Computed values

NbS₄ (C2/c, No. 15) / r²SCAN+SOC (remark: The undoped crystal's own electrons and holes change the coefficient by 10 μV/K or more up to 10¹⁸ per cm³ at 900 K, and the second set's often at heavier doping and lower temperature too. Those values hang on the gap, and on giving electrons and holes the same relaxation time. r2SCAN usually makes a gap too narrow) / intrinsic thermopower at 600 K: 22 uV/K / intrinsic thermopower at 900 K: 81 uV/K
Ag2Ni2AsO6 (C2/m) / r²SCAN / magnetization: 0.26 T / DOS spin polarization at EF: 100 %
Li₆MgTe₄ (Fd3̄m, No. 227) / r²SCAN+rVV10 / mass per unit volume: 3.47 g/cm³ / formation energy ΔEcp relative to the most competing phases: 11 meV per atom / energy of cohesion: 3.10 eV atom⁻¹
LiCa₂Si₃ (Pnnm, No. 58), (100)-oriented surface, Ca termination above Si / r²SCAN / workfunction: 3.67 eV
TlClO3 (R3m) / r²SCAN / dominant Raman mode frequency: 929 cm^-1 / area percentage of the strongest Raman peak: 33 / scattering efficiency of the strongest Raman-active phonon: 200 ×10⁻⁹ per cm per sr / summed Raman efficiency ΣS_i (all peaks): 600 ×10⁻⁹ per cm per sr / ⟨ε∞⟩: 3.23
RhCo2Ru2Al5 (P4/mmm) / HSE06 / shear modulus (VRH average): 135.4 GPa / Young's modulus (Voigt–Reuss–Hill average): 334.6 GPa / elastic constant C11: 387.8 GPa / elastic constant C12: 107.1 GPa / elastic constant C13: 128.3 GPa / elastic constant C33: 393.8 GPa
SrY2Si3O10 (P-1), O vacancy, site 2i at 0.03 0.71 0.04, in the growth that favours it most / r²SCAN with HSE06 band edges / formation energy in the +2 charge state with the Fermi level at the valence band maximum: -5.26 eV / formation energy in the +1 charge state with the Fermi level at the valence band maximum: -1.99 eV / formation energy in the 0 charge state with the Fermi level at the valence band maximum: 1.25 eV / formation energy in the -1 charge state with the Fermi level at the valence band maximum: 7.75 eV
Nb₃Ta₂Mo₄ (P3̄m1, No. 164) / MACE-MPA-0 (machine-learned potential) / formation energy: -0.14 eV atom⁻¹
sodium tricyanomethanide (P1̄, No. 2) / r²SCAN / electric field gradient Vzz at Na: 0.60 ×10²¹ V/m² / EFG asymmetry (Na): 0.93 / modulus of the sodium nuclear quadrupole coupling e²Qq/h: 1.50 MHz / highest ν_NQR(Na): 0.851 MHz
SnGeSi2O8 (P-4), neutral Sn vacancy, 48-atom cell, from the pure elements / HSE06 (remark: doubtful: it includes the strain energy of another functional's geometry) / formation energy E_f: 9.33 eV
TaN/GaAs(110) / r²SCAN with HSE06 band edges (remark: this method failed a lab check: a barrier's change between two contacts on one III–V crystal; this method failed a lab check: a barrier's change between two nitrides or other such compounds on Si or Ge) / Schottky barrier height for electrons: 0.757 eV / Schottky barrier height for holes: 0.468 eV
Co₁₂Cu₃Pd (P6̄m2, No. 187) / MACE-MPA-0 (machine-learned potential) / atomic volume: 11.4 Å^3/atom